When Sr7CaCo4Fe4O24 (space group #160) is calculated with DFT-HSE06, the calculated energy gap for one spin direction is 0.78 eV. When a (11-20)-oriented surface of AlSiCN (space group #156) (d_slab = 9.3 Å) is calculated with WC (remark: doubtful: it includes the strain energy of another functional's geometry), the surface energy γ is 2.61 J m⁻². We ran DFT-r2SCAN on ThRu2Si2 (space group I4/mmm) (remark: without LO-TO splitting) and found that its highest optical phonon frequency at Γ is 386 cm-1. We ran DFT-r2SCAN on Y as a dilute alloying solute in tungsten iron phosphide (WFe2P12) (space group #60) (remark: it replaces W; with a chemical potential of -1.56 eV for the replaced atom) and found that its solution energy E_sol (elemental solute reference) is -1.26 eV.